r2SCAN0 run on SiI4 (space group Pa-3) finished: unit cell volume = 1860 Å³, number of formula units Z = 8
optB88-vdW run on Hf2Ge (space group I4/mcm) finished: unit cell volume (Z = 4) = 235.4 Å³
r2SCAN run on cesium thallium iodide (Cs4TlI5) (space group I4, no. 79) finished: unit cell volume (Z = 2) = 1121 Å³
GFN1-xTB (tight binding) run on In4N3Sb (space group Pm) (remark: doubtful: it relaxed to a cell whose proportions differ from the given one's by over 8%) finished: unit cell volume (8 atoms) = 155.0 Å³, volume per atom = 19.38 Å³
HSE06 run on Ca6ZrS8 (space group Fm-3m) finished: unit cell volume (60 atoms) = 1449 Å³
PET-OMAD-S (machine-learned potential) run on copper tantalum sulfide (CuTaS3) (space group Amm2, no. 38) finished: unit cell volume (10 atoms) = 170.4 Å³
r2SCAN+D3(BJ) run on 1T-TaSe2 finished: unit cell volume (Z = 1) = 65.92 Å³, volume per atom = 21.97 Å³
r2SCAN run on HgTi(AsO4)2 (space group C2/m) finished: unit cell volume (24 atoms) = 345.8 Å³
PBE run on V2OSe2 (space group I4/mmm, no. 139) finished: unit cell volume (10 atoms) = 207.0 Å³
PET-OMat-S (machine-learned potential) run on intermetallic Pd2PtAl (space group P4/mmm, no. 123) finished: unit cell volume (Z = 1) = 59.42 Å³
PBEsol run on intermetallic Pt3Ag (space group Cmmm, no. 65) finished: unit cell volume = 122.1 Å³, number of atoms in the cell = 8
HSE06 run on InGa2BN4 (space group Pm) finished: unit cell volume (8 atoms) = 86.45 Å³